First-principles data

RuNi [P4/nmm] by HSEsol -> mean density of states in a window of roughly ±0.2 eV centred on E_F 0.975 states/eV per atom, Fermi velocity averaged over the Fermi surface 4.898 10⁵ m/s
BaAuGaSn₂ [I4mm] by WC -> mean density of states in a window of roughly ±0.2 eV centred on E_F 0.336 states/eV per atom
In₂B₂PSb₃ [R3m] by GAM -> mean density of states in a window of roughly ±0.2 eV centred on E_F 0.200 states/eV per atom
HgHfPd [P4/nmm] by BEEF-vdW -> mean density of states in a window of roughly ±0.2 eV centred on E_F 0.597 states/eV per atom
RhPtAl₂ [Fm3̄m] by LDA -> mean density of states in a window of roughly ±0.2 eV centred on E_F 0.633 states/eV per atom, Fermi velocity averaged over the Fermi surface 4.960 10⁵ m/s
ZrTaPt [P4/nmm] by MS2 -> mean density of states in a window of roughly ±0.2 eV centred on E_F 0.690 states/eV per atom
Nb₄B₂GeSe [P6̄m2] by optB86b-vdW -> mean density of states in a window of roughly ±0.2 eV centred on E_F 0.373 states/eV per atom
NaCl-type cerium monoxide by LDA -> mean density of states in a window of roughly ±0.2 eV centred on E_F 1.760 states/eV per atom, Fermi velocity averaged over the Fermi surface 1.469 10⁵ m/s
copper indium selenide [R3m] by r²SCAN -> mean density of states in a window of roughly ±0.2 eV centred on E_F 0.091 states/eV per atom
TiTaCo₃Ag [R3m] by HISS -> mean density of states in a window of roughly ±0.2 eV centred on E_F 0.364 states/eV per atom, spin polarization around the Fermi energy 36.93 %, largest single-site spin moment (m_max) 2.019 μ_B
CrB2 [R-3m], -2.4% biaxial strain in the (10-10) plane by LAK -> mean density of states in a window of roughly ±0.2 eV centred on E_F 0.335 states/eV per atom
YRuAl [P6̄2m] by HSE06 -> mean density of states in a window of roughly ±0.2 eV centred on E_F 0.440 states/eV per atom, VRH shear modulus G 38.27 GPa, VRH-averaged elastic modulus E 103.6 GPa, elastic stiffness constant C11 159.2 GPa, elastic stiffness constant C12 83.52 GPa, elastic stiffness constant C13 106.2 GPa
MoNbC₂ [P6̄m2], at p = 5 GPa by r²SCAN -> mean density of states in a window of roughly ±0.2 eV centred on E_F 0.396 states/eV per atom, Fermi velocity averaged over the Fermi surface 4.472 10⁵ m/s
Sr₂P [R3̄m], (112̄0) facet, 11.1 Å thick layer by vdW-DF -> mean density of states in a window of roughly ±0.2 eV centred on E_F 0.307 states/eV per atom
Ba₂NbSnO₆ [P4/mmm] by r²SCAN -> mean density of states in a window of roughly ±0.2 eV centred on E_F 0.374 states/eV per atom
TaSi₂C₃ [P3m1], uniaxial strain ∥ [0001]: +2% by LDA+SOC -> mean density of states in a window of roughly ±0.2 eV centred on E_F 0.436 states/eV per atom